According to r²SCAN+rVV10, C9H19NO7 (space group P1) has a bulk modulus K of 20 GPa.
At the r²SCAN level, LaMgAuP2 (space group P3m1) shows a bulk modulus K of 78 GPa.